Calculated properties

| crystal | symmetry | theory | DOS at the Fermi level [per eV per atom] |
|---|---|---|---|
| Mn<sub>2</sub>Ir<sub>5</sub>GeB<sub>2</sub> | P4/mbm | r²SCAN | 0.16 |
| TiV<sub>2</sub>Rh<sub>9</sub> | P4/mmm | r²SCAN | 0.55 |
| CeZnIn | P6<sub>3</sub>/mmc | r²SCAN | 0.38 |
| Sc3TiRh4 | P4/mmm | r²SCAN | 0.65 |
| Mg<sub>2</sub>ZrPt<sub>9</sub> | P4/mmm | r²SCAN | 0.73 |
| Pt2Au3 | R-3m | r²SCAN | 0.67 |
| La4Bi2AsP | P2/m | r²SCAN+rVV10 | 0.089 |
| ordered Mg<sub>0.5</sub>Zn<sub>0.5</sub>Pt | I4/mmm | r²SCAN | 0.22 |
| SrIn<sub>3</sub>Ga<sub>2</sub> | Immm | r²SCAN | 0.35 |
| CaY2Pd4Ga2 | C2/m | r²SCAN | 0.51 |
| MgNiAl<sub>2</sub> | Pnma | r²SCAN | 0.22 |
| Ca<sub>4</sub>InO<sub>5</sub> | I4/m | r²SCAN | 0.087 |
| Ti<sub>6</sub>P<sub>2</sub>O | C2/m | r²SCAN | 0.57 |
| Y<sub>2</sub>Ru | P-62m | r²SCAN | 0.25 |
| Ni2PdTe6 | P-31m | r²SCAN+rVV10 | 0.46 |
| Ce<sub>2</sub>YNi<sub>2</sub>Si<sub>2</sub> | R-3m | r²SCAN | 0.72 |
| YScInGa | P4mm | r²SCAN | 0.55 |
| SrCoGe<sub>2</sub> | Cmcm | r²SCAN | 0.51 |
| Y<sub>5</sub>Cu<sub>4</sub>Au | P4/mmm | r²SCAN | 0.53 |
| Sr<sub>2</sub>CuZnO<sub>2</sub>Se<sub>2</sub> | P3m1 | r²SCAN | 0.32 |
| YFe<sub>4</sub>Zn | F-43m | r²SCAN | 0.52 |
| L12 Pd<sub>3</sub>Au | Pm-3m | r²SCAN | 1.03 |
| CuTi<sub>4</sub>N<sub>3</sub> | P6<sub>3</sub>/mmc | r²SCAN | 0.40 |
| Y<sub>3</sub>Cu<sub>4</sub>Ge<sub>4</sub> | Immm | r²SCAN | 0.19 |